DFT results

CrTlBr4 (C2/c)
functional: r2SCAN+U+rVV10
CBM effective mass: 1.80 m_0

Hf2TeSeH2Br2 (Pm)
functional: r2SCAN+D3(BJ)
remark: doubtful
CBM effective mass: 0.58 m_0

NbF5 (P4/n), at 3 GPa
functional: EV93
remark: doubtful
CBM effective mass: 3.11 m_0

RhAgSrF6 (P312)
functional: r²SCAN
CBM effective mass: 8.20 m_0